Simulation summary

pyrochlore indium germanate, Va_Ge | r2SCAN with HSE06 band edges | unpaired electrons (charge +3) 3 | unpaired electrons (charge +2) 0.00 | unpaired electrons (charge 0) 0.00 | unpaired electrons (charge -2) 0.00 | unpaired electrons (charge -4) 0.00
moganite (silica), S_O, site 8f at 0.11 0.16 0.93 | r2SCAN with HSE06 band edges (remark: further charges may be stable) | unpaired electrons (charge +1) 1 | unpaired electrons (charge 0) 0.00
Te2Se in No. 186, O_Se | r2SCAN+rVV10 with HSE06 band edges | unpaired electrons (charge 0) 0.00 | unpaired electrons (charge -1) 1
SrCaMg2F8 in No. 82, Va_F, site 8g at 0.18 0.75 0.83 | r2SCAN with HSE06 band edges (remark: From another starting structure this defect rearranged the whole cell, so a lower form exists, its energies are upper limits, and its levels may be wrong) | unpaired electrons (charge +1) 0.00 | unpaired electrons (charge 0) 1 | unpaired electrons (charge -1) 0.00
barium digermanide in No. 62, Ga_Ge, site 4c at 0.42 0.25 0.59 | r2SCAN with HSE06 band edges | unpaired electrons (charge 0) 1 | unpaired electrons (charge -1) 0.00
PtOF2 in No. 29, S_F, site 4a at 0.16 0.73 0.17 | r2SCAN+rVV10 with HSE06 band edges | unpaired electrons (charge +1) 0.00 | unpaired electrons (charge 0) 1
W2MoSe6 in No. 187, F_Se, site 2g at 0 0 0.08 | r2SCAN+rVV10 with HSE06 band edges (remark: further charges may be stable) | unpaired electrons (charge +1) 0.00 | unpaired electrons (charge 0) 1 | unpaired electrons (charge -1) 0.00
B-tantalum pentoxide in No. 15, Si_Ta | r2SCAN with HSE06 band edges | unpaired electrons (charge +3) 2 | unpaired electrons (charge -1) 0.00